Nb3VAu2 (space group Amm2) / r²SCAN / volume of the conventional unit cell: 202.5 Å³ / number of formula units Z: 2
triclinic NaSmF₄ (space group P1) / r²SCAN / volume of the conventional unit cell (18 atoms): 228.2 Å³ / volume per atom: 12.68 Å³
orthorhombic Ti₄RuGe (space group Cmc2₁) / r²SCAN / volume of the conventional unit cell (24 atoms): 385.2 Å³ / volume per atom: 16.05 Å³
orthorhombic NaTiF₄ (space group Pbcn) / r2SCAN+U / volume of the conventional unit cell (Z = 4): 316.8 Å³
LuThSe2 (space group R-3m) / r²SCAN / volume of the conventional unit cell (hexagonal axes, Z = 3): 290.8 Å³
orthorhombic InGaS₂ (space group Pmn2₁) / GGA-PBEsol / volume of the conventional unit cell: 170.8 Å³ / number of formula units Z: 2
ZrO2 (space group Pca21) / GGA-PBEsol / volume of the conventional unit cell (Z = 4): 134.3 Å³ / volume per atom: 11.19 Å³
cubic Co₄AlSiO₈ (space group F4̄3m) / GGA-PBE / volume of the conventional unit cell (56 atoms): 554.5 Å³ / volume per atom: 9.902 Å³